DFT results

When a defect pair of Y substituting for Ti and the O vacancy (Y(Ti)–V(O)) in anatase (titanium(IV) oxide) is calculated with DFT-r2SCAN, the binding energy (positive if they attract) (Y_Ti(0) + v_O(+2) → Y_Ti–v_O(+2)) is 0.07 eV.
We ran r2SCAN with HSE06 band edges on C substituting for N (C(N)) in SrMg3SiN4 [I4_1/a, #88] (site 16f at 0.05 0.08 0.2, in the growth that favours it most) and found that its formation energy with Fermi level at valence band top (charge +1) is 0.79 eV, its formation energy with Fermi level at valence band top (charge 0) is 1.77 eV and its formation energy with Fermi level at valence band top (charge -1) is 3.37 eV.
We ran DFT-r2SCAN on ordered Ta0.5Nb2.5Sn [P-4m2, #115] and found that its shear modulus is 44.0 GPa, its Young's modulus is 122 GPa, its Poisson ratio is 0.38, its density is 9.84 g/cm³, its hydrostatic bulk modulus is 175 GPa and its universal anisotropy index is 1.2.
We ran rVV10 on inverse Heusler Fe2CoGa and found that its spin moment of Fe is 2.52 μB and its spin moment of Co is 1.11 μB.
We ran DFT-r2SCAN on hafnium arsenide (Hf2As) [Pnma, #62] and found that its nearest neighbours (Hf–As) is 2.68 Å.
We ran DFT-HSE06 on elpasolite Cs2KInF6 and found that its calculated least direct gap is 8.03 eV.
When barium scandium oxide (Ba3Sc2O6) [I4/mmm, #139] (at 600 K) is calculated with DFT-r2SCAN, the frequency below which heat is carried in 100 nm grains (50%) is 75 cm-1 and the frequency below which heat is carried in 100 nm grains (90%) is 349 cm-1.
We ran r2SCAN+rVV10 on C12H16Cd5Cl2N28O2 [P-1, #2] and found that its electron density of states mass is 3.3 m_e, its effective density of conduction states at 300 K is 1.5e+20 per cm³, its distance to the next conduction band is 0.30 eV, its hole density of states mass is 23 m_e, its effective density of valence states at 300 K is 2.8e+21 per cm³ and its distance to the next valence band is 0.00 eV.
We ran r2SCAN+rVV10 on Ru(0001) in contact with Ta3N5(110) (remark: this method failed its lab check) and found that its work of separation is 2.36 J/m², its work of adhesion (at most twice the metal's surface energy) is 2.36 J/m² and its contact angle is 106 degrees.
When MoNi in contact with amorphous HfO2 is calculated with DFT-r2SCAN (remark: a learned potential made the glass), the work function of the parted electrode is 4.28 eV and the unrelaxed work of separation is 2.45 J/m².
We ran r2SCAN+rVV10 on ordered Ba0.5Sr0.25Ca0.25S [P2/m, #10] (at 600 K) and found that its cubic forces at classical thermal displacements percent of harmonic is 25, its four phonon percent of heat carrying phonons scattering is 11 and its tunnelling percent of conductivity is 7.
We ran DFT-r2SCAN on bismuth nickel chromium oxide (BiNiCrO5) [P-1, #2] and found that its mean spins with what they induce (Ni) is 1.87 μB and its mean spins with what they induce (Cr) is 0.87 μB.
We ran DFT-r2SCAN on Ir substituting for Sn in α-PbO2-type SnO2 [Pbcn] (1 in 8) and found that its net spin moment of the cell is 1 μB and its largest spin moment on one atom is 0.551 μB.
We ran r2SCAN+rVV10 on La2BiSbTe2 [P-4m2] and found that its bulk modulus is 58 GPa.
We ran DFT-PBEsol on cobalt copper oxide (CoCuO4) [I4_1md, #109] (remark: doubtful: the cell is unstable against strain in DFT) and found that its elastic constant C11 is 378.5 GPa, its elastic constant C12 is 41.92 GPa, its elastic constant C13 is 162.7 GPa, its elastic constant C33 is 404.8 GPa and its elastic constant C44 is 88.19 GPa.
We ran DFT-r2SCAN on the Y-Ta-Fe compound YTa2Fe3 [P4/mmm, #123] and found that its absorption of a small sphere in water (400 to 700 nm) is 11 μm²/μm³ and its absorption of a small sphere in water (700 to 1350 nm) is 4.4 μm²/μm³.
When CoNbTe2 [P3m1] is calculated with r2SCAN+rVV10, the exfoliation energy is 25.7 meV/Å², the exfoliation energy is 89 meV/atom, the layer step in vacuum level is 0.57 eV, the layer thickness between outermost nuclei is 3.68 Å and the layer strain when freed is 0.2 %.
When the Sc-Pt-Cu compound Sc4PtCu3 [R-3m, #166] is calculated with DFT-r2SCAN, the nearest neighbours (Sc–Cu) is 2.77 Å and the nearest neighbours (Sc–Pt) is 2.81 Å.
When monoclinic ZnWO4(010) on trigonal La2O3(0001) is calculated with r2SCAN+rVV10, the work of separation is 0.755 J/m², the shortest distance across is 1.97 Å and the interface dipole is 0.779 eV.
When the Sr-Ag-Zn compound SrAg2Zn2 [P4/nmm, #129] is calculated with optB88-vdW (remark: doubtful: it includes the strain energy of another functional's geometry), the formation energy is -0.25 eV per atom.
We ran DFT-r2SCAN on SrLaON [R3m] (at 300 K) and found that its frequency below which heat is carried in 100 nm grains (50%) is 93 cm-1 and its frequency below which heat is carried in 100 nm grains (90%) is 194 cm-1.
When CsRbSnF6 [P312] is calculated with DFT-PBEsol (remark: doubtful), the hole mass (harmonic mean over directions) is 3.997 m_e.
When antiperovskite Co3CuN(111) surface (outermost layer half a layer of N, subsurface Co3Cu) is calculated with DFT-r2SCAN, the surface energy is 1.99 J/m².
We ran r2SCAN+rVV10 on cubic ThN(111) on rhombohedral NiS(11-20) and found that its work of separation is 3.79 J/m², its shortest distance across is 2.71 Å and its contact potential is -1.95 eV.